Formula, Symmetry, Method, Remark, Result
marcasite-type RuAs2, -, "r2SCAN, harmonic", -, "upper-to-lower edge frequency ratio of the lowest phonon band gap (r2SCAN, 1 if no gap) 1; r2SCAN ZPE 38.9 meV per atom; phonon entropy at 298 K calculated with r2SCAN 81.3 J/(mol K)"
Ba3Ge2Si2Te, No. 121, "r2SCAN+rVV10, harmonic", -, "upper-to-lower edge frequency ratio of the lowest phonon band gap (r2SCAN, 1 if no gap) 1.05; r2SCAN ZPE 24.8 meV per atom; phonon entropy at 298 K calculated with r2SCAN 345.6 J/(mol K)"
HfCoRh4Zn2, No. 123, DFT-r2SCAN, -, energy above the ground-state hull 48 meV per atom; cohesive energy E_c 5.03 eV atom⁻¹; Fermi-level density of states 0.63 per eV per atom; bare electronic specific heat coefficient γ 11.84 mJ/(mol K²); density 11.46 g cm⁻³; ΔE_f with SOC -0.557 eV atom⁻¹
Cr3Co13, No. 38, DFT-r2SCAN, -, energy above the ground-state hull 132 meV per atom; cohesive energy E_c 4.36 eV atom⁻¹; Fermi-level density of states 0.67 per eV per atom; bare electronic specific heat coefficient γ 25.1 mJ/(mol K²); density 8.50 g cm⁻³
PdInGa4, No. 140, DFT-r2SCAN, -, energy above the ground-state hull 68 meV per atom; cohesive energy E_c 3.15 eV atom⁻¹; Fermi-level density of states 0.25 per eV per atom; bare electronic specific heat coefficient γ 3.60 mJ/(mol K²); density 7.46 g cm⁻³
B2 ScRh, -, PET-OMAD-S (machine-learned potential), -, mean coefficient of linear thermal expansion at T = 300 K 10.12 ppm/K; Gruneisen gamma at 300 K 1.761; constant-pressure heat capacity (Cp) at 300 K 47.50 J/(mol K); 298.15 K entropy 63.00 J/(mol K)
Zr5Sb3S, No. 193, DFT-r2SCAN, -, energy above the ground-state hull 0.0 meV per atom; cohesive energy E_c 5.40 eV atom⁻¹; Fermi-level density of states 0.51 per eV per atom; bare electronic specific heat coefficient γ 10.71 mJ/(mol K²); density 7.50 g cm⁻³; ΔE_f with SOC -1.062 eV atom⁻¹
BaZn3F9, No. 191, DFT-r2SCAN, -, energy above the ground-state hull 100 meV per atom; cohesive energy E_c 3.79 eV atom⁻¹; Fermi-level density of states 0.34 per eV per atom; bare electronic specific heat coefficient γ 10.4 mJ/(mol K²); density 4.68 g cm⁻³
FeNiPt4Ga2, No. 123, DFT-r2SCAN, -, energy above the ground-state hull 66 meV per atom; cohesive energy E_c 5.16 eV atom⁻¹; Fermi-level density of states 0.67 per eV per atom; bare electronic specific heat coefficient γ 12.56 mJ/(mol K²); density 15.2 g cm⁻³; ΔE_f with SOC -0.415 eV atom⁻¹
LuMn4Al8, No. 139, DFT-r2SCAN, -, energy above the ground-state hull 0.0 meV per atom; cohesive energy E_c 3.90 eV atom⁻¹; Fermi-level density of states 0.27 per eV per atom; bare electronic specific heat coefficient γ 8.5 mJ/(mol K²); density 5.13 g cm⁻³
ScMn2Ni9, No. 123, DFT-r2SCAN, -, energy above the ground-state hull 30 meV per atom; cohesive energy E_c 4.60 eV atom⁻¹; Fermi-level density of states 0.56 per eV per atom; bare electronic specific heat coefficient γ 16.0 mJ/(mol K²); density 8.16 g cm⁻³
CuInHfS4, Imma, DFT-r2SCAN, -, "C_V,m at 50 K 48.3 J/(mol K); C_V,m at 100 K 98.7 J/(mol K); C_V,m at 200 K 145.6 J/(mol K); C_V,m at 298 K 160.3 J/(mol K); C_V,m at 600 K 170.8 J/(mol K); C_V,m at 1000 K 172.9 J/(mol K)"
a-Si0.57B0.31Al0.12O1.411N0.249, -, r2SCAN+rVV10, a learned potential made the glass, vibrational contribution to the entropy at 300 K 1.56 k_B per atom; zero-point energy 112 meV per atom
La2Ni3Ga6, No. 189, DFT-r2SCAN, -, energy above the ground-state hull 119 meV per atom; cohesive energy E_c 4.05 eV atom⁻¹; Fermi-level density of states 0.52 per eV per atom; bare electronic specific heat coefficient γ 13.5 mJ/(mol K²); density 7.20 g cm⁻³
W2CoPt5, No. 38, PBEsol+DMFT, -, electronic specific heat coefficient 8.608 mJ/(mol K²)
C14H14CdN4S2, No. 14, r2SCAN+rVV10, -, S_vib at 50 K 74 J/(mol K); S_vib at 100 K 178 J/(mol K); S_vib at 200 K 340 J/(mol K); S_vib at 298 K 469 J/(mol K); S_vib at 600 K 788 J/(mol K); S_vib at 1000 K 1106 J/(mol K)